First-principles data

Q: What does r2SCAN meta-GGA give for MnTi2Se2S2 in C2/m?
A: The elastic constant (C44) is 39.5 GPa, the elastic constant (C55) is 33.6 GPa, the elastic constant (C66) is 46.2 GPa, the elastic constant (C15) is -1.9 GPa, the elastic constant (C25) is -1.9 GPa and the elastic constant (C35) is -8.5 GPa.

Task: estimate the r2SCAN meta-GGA result for Hf₅YN₆ in #12.
Answer: elastic constant (C44) 195 GPa, elastic constant (C55) 192 GPa, elastic constant (C66) 165 GPa, elastic constant (C15) -40.8 GPa, elastic constant (C25) 41.0 GPa and elastic constant (C35) 0.7 GPa

Task: estimate the r2SCAN meta-GGA result for MgRuSi in Pnma.
Answer: elastic constant (C44) 79.6 GPa, elastic constant (C55) 55.0 GPa and elastic constant (C66) 61.4 GPa

Task: estimate the r2SCAN+rVV10 result for ZrCa₂Se₄ in #55.
Answer: elastic constant (C11) 88.9 GPa, elastic constant (C12) 45.4 GPa, elastic constant (C13) 32.3 GPa, elastic constant (C22) 68.0 GPa, elastic constant (C23) 39.9 GPa and elastic constant (C33) 103 GPa

Q: What does r2SCAN meta-GGA give for MoVB₃ in #63?
A: The elastic constant (C44) is 233 GPa, the elastic constant (C55) is 243 GPa and the elastic constant (C66) is 201 GPa.

Q: What does r2SCAN+rVV10 give for S in #5?
A: The elastic constant (C44) is 5.5 GPa, the elastic constant (C55) is 15.3 GPa, the elastic constant (C66) is 5.1 GPa, the elastic constant (C15) is -5.7 GPa, the elastic constant (C25) is -1.4 GPa and the elastic constant (C35) is -16.4 GPa.

Q: What does r2SCAN meta-GGA give for LaCuMg2Se4 in Cmcm?
A: The elastic constant (C44) is 19.0 GPa, the elastic constant (C55) is 33.6 GPa and the elastic constant (C66) is 28.3 GPa.

Q: What does r2SCAN meta-GGA give for PtTaTi₂ in #40?
A: The elastic constant (C44) is 124 GPa, the elastic constant (C55) is 78.8 GPa and the elastic constant (C66) is 80.4 GPa.

Task: estimate the r2SCAN meta-GGA result for Os₄SmB₄ in #86.
Answer: elastic constant (C11) 351 GPa, elastic constant (C12) 246 GPa, elastic constant (C13) 198 GPa, elastic constant (C33) 488 GPa, elastic constant (C44) 125 GPa and elastic constant (C66) 128 GPa

Q: What does r2SCAN meta-GGA give for AlGa₂MgLa in #119?
A: The elastic constant (C11) is 126 GPa, the elastic constant (C12) is 38.4 GPa, the elastic constant (C13) is 45.7 GPa, the elastic constant (C33) is 108 GPa, the elastic constant (C44) is 46.4 GPa and the elastic constant (C66) is 54.8 GPa.

Task: estimate the r2SCAN meta-GGA result for Al₂MgB₂₈ in #1.
Answer: elastic constant (C24) -47.6 GPa, elastic constant (C25) -13.5 GPa, elastic constant (C26) 16.4 GPa, elastic constant (C34) -25.0 GPa, elastic constant (C35) 28.3 GPa and elastic constant (C36) -2.4 GPa

Task: estimate the r2SCAN meta-GGA result for Nb3Ir in Pm-3n.
Answer: elastic constant (C11) 449 GPa, elastic constant (C12) 126 GPa and elastic constant (C44) 85.7 GPa